{"formula": "Ru40WSi39", "sg": "I4/m", "xc": "r2SCAN meta-GGA", "magnetic moment [μB/formula unit]": 0.00}
{"formula": "Hf3UC4", "sg": "Cmmm", "xc": "DFT (PBEsol)", "magnetic moment [μB/formula unit]": 0.00}